Formula & Symmetry & Case & Method & Remark & Largest spin moment on one atom [μB] \\
\hline
PbCrF$_6$ & No. 139 & constrained to the PbMoF$_6$ lattice & DFT-r2SCAN & doubtful & 1.778 \\
CsOsF6 & R-3 & -1.5% uniaxial strain along [1-100] & vdW-DF-cx & - & 2.166 \\
LiMnBi & P4/nmm & - & DFT (LDA) & - & 3.634 \\
SrRuTeO6 & P312 & -2.4% uniaxial strain along [0001] & mBJ & - & 1.550 \\